Calculated properties

1. CsLiAu2 (space group I-42d): r2SCAN conventional cell volume 501.6 Å³, number of formula units Z 4, volume per atom 31.35 Å³